crystal	symmetry	theory	remark	result
tetragonal Cd3Mn2SeTe4	I-4m2, tetragonal	DFT (PBEsol)	not the ground state	volume of the unit cell (Z = 2) 624.7 Å³
trigonal GePb2	P3m1, trigonal	HISS	-	cell volume 410.7 Å³; number of formula units Z 4
orthorhombic Y2RuRhGa	Imm2, orthorhombic	DFT (r2SCAN)	-	conventional cell volume (10 atoms) 199.3 Å³
orthorhombic LiCaSb	Pnma, orthorhombic	HSE06+D3	-	volume of the unit cell 271.1 Å³; number of formula units Z 4
triclinic SrTi11O20	P-1, triclinic	r²SCAN+U	-	conventional cell volume 714.9 Å³; number of formula units Z 2
orthorhombic Zr2SnGeO8	Immm, orthorhombic	rigid-ion Morse (force field)	-	unit cell volume 281.3 Å³; number of formula units Z 2; volume per atom 11.72 Å³
zinc blende indium monoantimonide	-	r²SCAN+rVV10	-	volume of the unit cell (8 atoms) 277.4 Å³
tetragonal Ba3CaPt	P4_1, tetragonal	DFT (r2SCAN)	-	cell volume (20 atoms) 1024 Å³; volume per atom 51.21 Å³